First-principles data

- monoclinic Ca2Li3Ga in #8: DFT (PBEsol) cell volume V 288.3 Å³, number of atoms in the cell 12
- trigonal Nb3Fe8Al in #156: DFT (r2SCAN) cell volume V 160.4 Å³, number of formula units Z 1
- monoclinic Na3LiN12 in #12: DFT (r2SCAN) cell volume V 414.2 Å³, number of formula units Z 2
- monoclinic Sr2LaYO8 in #8: DFT (r2SCAN) cell volume V 370.0 Å³, number of formula units Z 2
- Cr6SnSi in P3: DFT (PBEsol) cell volume V 293.1 Å³, number of formula units Z 3, volume per atom 12.21 Å³
- orthorhombic RuAl2 in #62: DFT (r2SCAN) cell volume V 166.2 Å³, number of formula units Z 4
- monoclinic C14H24Sn2 in #12: HSE06+D3 cell volume V (80 atoms) 873.0 Å³
- monoclinic LaScCu2O4 in #12: MACE-MPA-0 (machine-learned potential) cell volume V (16 atoms) 253.1 Å³
- wurtzite beryllium telluride in #186: r2SCAN+rVV10 cell volume V 89.60 Å³, number of formula units Z 2, volume per atom 22.40 Å³
- monoclinic Sc2GaV2O8 in #12: DFT (r2SCAN) cell volume V (26 atoms) 281.6 Å³
- tetragonal zinc dibromide (ZnBr2) in #122: DFT (PBEsol) cell volume V 351.8 Å³, number of formula units Z 4
- monoclinic Y4NBr2Cl3 in #12: DFT (r2SCAN) cell volume V 476.0 Å³, number of atoms in the cell 20
- cubic TaNiGa in #216: TPSS cell volume V 185.2 Å³, number of atoms in the cell 12, volume per atom 15.43 Å³
- hexagonal K2ThSi3O9 in #176: DFT (r2SCAN) cell volume V 471.0 Å³, number of formula units Z 2, volume per atom 15.70 Å³
- D019 Ti3In in #194: DFT (r2SCAN) cell volume V 143.8 Å³, number of formula units Z 2
- Tl3AsSe2S in Cm: LAK cell volume V 453.0 Å³, number of atoms in the cell 14
- tetragonal Ag2CdGeO4 in #121: DFT (r2SCAN) cell volume V 240.2 Å³, number of atoms in the cell 16
- orthorhombic CaY5Zn6 in #65: DFT (r2SCAN) cell volume V 548.2 Å³, number of atoms in the cell 24, volume per atom 22.84 Å³
- Pt7Sb in Fm-3m: PET-OMat-S (machine-learned potential) cell volume V 519.7 Å³, number of atoms in the cell 32, volume per atom 16.24 Å³
- LaHgHfP3 in P21/m: hybrid DFT (HSE06) cell volume V 260.6 Å³, number of formula units Z 2, volume per atom 21.72 Å³
- monoclinic Cu2In2S3O in #8: DFT (r2SCAN) cell volume V (16 atoms) 322.1 Å³
- tetragonal palladium monosilicide (PdSi) in #129: DFT (PBEsol) cell volume V 55.86 Å³, number of atoms in the cell 4
- cubic Hf3SiC in #221: DFT (PBEsol) cell volume V 83.87 Å³, number of formula units Z 1
- CdY in Pm-3m: DFT (PBEsol) cell volume V (Z = 1) 49.97 Å³